cubic Ni1 Pd1 Sn1 Zr1 in F-43m by SevenNet-0 (machine-learned potential) -> conventional cell volume (16 atoms) 275.6 Å³
orthorhombic Fe1 Ir1 Ni1 Ta1 in Pmmm by DFT-r2SCAN -> cell volume 53.32 Å³, number of atoms in the cell 4
orthorhombic Br2 F2 Ti1 in Cmmm by PET-MAD-S 1.6+D3(BJ) (machine-learned potential) -> cell volume V (Z = 2) 243.4 Å³
tetragonal Al13 Hf2 Na1 Si1 Ta2 in P4/nmm by DFT-r2SCAN -> unit cell volume 638.0 Å³, number of formula units Z 2, volume per atom 16.79 Å³
rhombohedral Ca2 La1 Se6 Ta1 in R-3 by GAM -> unit cell volume (hexagonal axes) 900.2 Å³, number of atoms in the cell 30
trigonal Al1 F6 Li1 Mn1 in P-31c by r2SCAN+U -> conventional cell volume (Z = 2) 190.8 Å³
orthorhombic Ge1 Si3 in Pmc21 by PET-MAD-S 1.6 (machine-learned potential) -> unit cell volume 166.2 Å³, number of formula units Z 2
rhombohedral C1 Ge1 Si1 Sn1 in R3m by SevenNet-l3i5 (machine-learned potential) -> unit cell volume (hexagonal axes) 221.4 Å³, number of formula units Z 3
tetragonal Ga2 Li1 P1 Se2 in I-4m2 by DFT (LDA) -> unit cell volume (Z = 2) 257.4 Å³
ZrNb3C2N2 in P3m1 by r2SCAN+SOC -> volume of the conventional unit cell 92.67 Å³, number of atoms in the cell 8, volume per atom 11.58 Å³
La3Ag in P63/mmc by PET-OMat-S (machine-learned potential) -> cell volume V (8 atoms) 251.2 Å³
orthorhombic Bi1 Cu1 K2 in Amm2 by r2SCAN+rVV10 -> volume of the unit cell 530.1 Å³, number of atoms in the cell 16
LiZn2ScSe4 in I-42m by DFT-HSE06 -> unit-cell volume (16 atoms) 393.4 Å³, volume per atom 24.59 Å³
tetragonal C1 Ti1 W1 in I-4m2 by DFT (LDA) -> cell volume 149.3 Å³, number of atoms in the cell 12
orthorhombic As4 O4 Se3 in Amm2 by DFT-r2SCAN -> conventional cell volume 366.7 Å³, number of atoms in the cell 22
TiO2-II in Pbcn by rigid-ion Morse (force field) -> cell volume 124.9 Å³, number of atoms in the cell 12